Simulation summary

formula; symmetry; case; theory; result; experiment
AgBiCr2O6; R3; double counting: following, kelvin: 600; PBEsol+DMFT at 600 K, paramagnetic; "Eg (DMFT, paramagnetic) 0.0 eV; largest long-time local moment (z component, paramagnetic DMFT) 2.6 μ_B; largest single-axis instantaneous local moment from dynamical mean-field theory 2.88 μ_B"; -
TlRuO3; R-3; double counting: following, kelvin: 600; PBEsol+DMFT at 600 K, paramagnetic; "Eg (DMFT, paramagnetic) 0.0 eV; correlation-induced mass enhancement calculated with DMFT 2.1; DMFT Sommerfeld coefficient per mole of formula units 6.8 mJ/(mol K²); largest long-time local moment (z component, paramagnetic DMFT) 1.0 μ_B; largest single-axis instantaneous local moment from dynamical mean-field theory 1.89 μ_B"; -
Co2NiAl2; I4/mmm; double counting: fixed, kelvin: 600; PBEsol+DMFT at 600 K with a fixed double counting, paramagnetic; "Eg (DMFT, paramagnetic) 0.0 eV; correlation-induced mass enhancement calculated with DMFT 2.5; DMFT Sommerfeld coefficient per mole of formula units 52.5 mJ/(mol K²); largest long-time local moment (z component, paramagnetic DMFT) 0.7 μ_B; largest single-axis instantaneous local moment from dynamical mean-field theory 1.53 μ_B"; -
Heusler Co2MnSb; -; double counting: fixed, kelvin: 600; PBEsol+DMFT at 600 K with a fixed double counting, paramagnetic; "Eg (DMFT, paramagnetic) 0.0 eV; largest long-time local moment (z component, paramagnetic DMFT) 3.6 μ_B; largest single-axis instantaneous local moment from dynamical mean-field theory 3.74 μ_B"; -
MnSe (manganese selenide); P-43m; double counting: following, kelvin: 600; PBEsol+DMFT at 600 K, paramagnetic; "Eg (DMFT, paramagnetic) 2.5 eV; largest long-time local moment (z component, paramagnetic DMFT) 4.8 μ_B; largest single-axis instantaneous local moment from dynamical mean-field theory 4.80 μ_B"; MnSe (NaCl type, Fm-3m): band gap = 2.5 eV
NiFeO(AsO4); C2/c; double counting: following, kelvin: 600; PBEsol+DMFT at 600 K, paramagnetic; "Eg (DMFT, paramagnetic) 3.4 eV; largest long-time local moment (z component, paramagnetic DMFT) 4.7 μ_B; largest single-axis instantaneous local moment from dynamical mean-field theory 4.75 μ_B"; -
NiPd2Zn; P4/mmm; double counting: fixed, kelvin: 300; PBEsol+DMFT at 300 K with a fixed double counting, paramagnetic; "Eg (DMFT, paramagnetic) 0.0 eV; largest long-time local moment (z component, paramagnetic DMFT) 0.6 μ_B; largest single-axis instantaneous local moment from dynamical mean-field theory 1.06 μ_B"; -
Mn5RuO8; C2/m; double counting: fixed, kelvin: 600; PBEsol+DMFT at 600 K with a fixed double counting, paramagnetic; "Eg (DMFT, paramagnetic) 0.0 eV; largest long-time local moment (z component, paramagnetic DMFT) 4.7 μ_B; largest single-axis instantaneous local moment from dynamical mean-field theory 4.75 μ_B"; -
Heusler Ni2MnSn; Fm-3m; double counting: fixed, kelvin: 600; PBEsol+DMFT at 600 K with a fixed double counting, paramagnetic; "Eg (DMFT, paramagnetic) 0.0 eV; largest long-time local moment (z component, paramagnetic DMFT) 3.6 μ_B; largest single-axis instantaneous local moment from dynamical mean-field theory 3.73 μ_B"; -
YFeI; P-3m1; double counting: following, kelvin: 600; PBEsol+DMFT at 600 K, paramagnetic; "Eg (DMFT, paramagnetic) 0.0 eV; correlation-induced mass enhancement calculated with DMFT 1.9; DMFT Sommerfeld coefficient per mole of formula units 14.1 mJ/(mol K²); largest long-time local moment (z component, paramagnetic DMFT) 0.7 μ_B; largest single-axis instantaneous local moment from dynamical mean-field theory 1.92 μ_B"; -
KCoO2; I-42d; double counting: following, kelvin: 600; PBEsol+DMFT at 600 K, paramagnetic; "Eg (DMFT, paramagnetic) 2.0 eV; largest long-time local moment (z component, paramagnetic DMFT) 3.6 μ_B; largest single-axis instantaneous local moment from dynamical mean-field theory 3.68 μ_B"; -
CoNiGe; P63/mmc; double counting: fixed, kelvin: 600; PBEsol+DMFT at 600 K with a fixed double counting, paramagnetic; "Eg (DMFT, paramagnetic) 0.0 eV; correlation-induced mass enhancement calculated with DMFT 1.7; DMFT Sommerfeld coefficient per mole of formula units 12.5 mJ/(mol K²); largest long-time local moment (z component, paramagnetic DMFT) 0.4 μ_B; largest single-axis instantaneous local moment from dynamical mean-field theory 1.48 μ_B"; -
KNi2TeSe; I4mm; double counting: fixed, kelvin: 600; PBEsol+DMFT at 600 K with a fixed double counting, paramagnetic; "Eg (DMFT, paramagnetic) 0.0 eV; correlation-induced mass enhancement calculated with DMFT 1.9; DMFT Sommerfeld coefficient per mole of formula units 27.1 mJ/(mol K²); largest long-time local moment (z component, paramagnetic DMFT) 0.3 μ_B; largest single-axis instantaneous local moment from dynamical mean-field theory 1.04 μ_B"; -
Co2Be; I4/mcm; double counting: fixed, kelvin: 600; PBEsol+DMFT at 600 K with a fixed double counting, paramagnetic; "Eg (DMFT, paramagnetic) 0.0 eV; correlation-induced mass enhancement calculated with DMFT 2.0; DMFT Sommerfeld coefficient per mole of formula units 54.1 mJ/(mol K²); largest long-time local moment (z component, paramagnetic DMFT) 0.6 μ_B; largest single-axis instantaneous local moment from dynamical mean-field theory 1.50 μ_B"; -
O3-sodium chromite; -; double counting: following, kelvin: 600; PBEsol+DMFT at 600 K, paramagnetic; "Eg (DMFT, paramagnetic) 3.0 eV; largest long-time local moment (z component, paramagnetic DMFT) 2.9 μ_B; largest single-axis instantaneous local moment from dynamical mean-field theory 3.06 μ_B"; -
K2VAs2; Ibam; double counting: fixed, kelvin: 600; PBEsol+DMFT at 600 K with a fixed double counting, paramagnetic; "Eg (DMFT, paramagnetic) 0.0 eV; largest long-time local moment (z component, paramagnetic DMFT) 1.1 μ_B; largest single-axis instantaneous local moment from dynamical mean-field theory 2.06 μ_B"; -